When Ge3Si2Sn (Imm2, no. 44) is calculated with PET-MAD-S 1.6 (machine-learned potential), the unit cell volume (12 atoms) is 282.6 Å³.
We ran MEAM (force field) on CrMn2 (Fmmm, no. 69) and found that its unit cell volume is 147.1 Å³ and its number of formula units Z is 4.
When Ag4Al3 (Cm) is calculated with EAM (force field), the unit cell volume is 233.8 Å³, the number of atoms in the cell is 14 and the volume per atom is 16.70 Å³.
When Al4CuPt2 (R-3m, no. 166) is calculated with GAM, the unit cell volume (hexagonal axes, 21 atoms) is 326.2 Å³ and the volume per atom is 15.53 Å³.
We ran HSE06 on BGa2InP4 (Pm, no. 6) and found that its unit cell volume is 153.7 Å³ and its number of atoms in the cell is 8.
We ran PBEsol on Ca2Mg2AsSe2Cl (Imm2) and found that its unit cell volume (16 atoms) is 367.6 Å³.
When BiGe2ScTe5 (P3m1, no. 156) is calculated with rev-vdW-DF2, the unit cell volume (Z = 1) is 267.4 Å³.
We ran r2SCAN+rVV10 on B2NSb (P3m1, no. 156) and found that its unit cell volume is 166.3 Å³, its number of formula units Z is 3 and its volume per atom is 13.86 Å³.
We ran r2SCAN on K3GeF7 (P4/mbm) and found that its unit cell volume (Z = 2) is 337.3 Å³.
When Co3CrNb2 (P63/mmc, no. 194) is calculated with PBEsol, the unit cell volume (12 atoms) is 150.3 Å³ and the volume per atom is 12.52 Å³.
We ran PBEsol on Ni3Si4Ti2 (Cmce, no. 64) and found that its unit cell volume is 444.0 Å³, its number of atoms in the cell is 36 and its volume per atom is 12.33 Å³.
We ran r2SCAN+rVV10 on Ag2HgSiTe4 (Pmn21, no. 31) and found that its unit cell volume (Z = 2) is 494.7 Å³ and its volume per atom is 30.92 Å³.